Within DFT (r2SCAN), B2 TiCo is found to have an energy width of the hyperbolic regime of 0.00 eV, a C*ab of 6, a perceptual lightness L* of 75, a redness (a*) of 2, a CIELAB yellow-blue coordinate b* of -6 and a smallest principal value of ħω_p of 4.73 eV.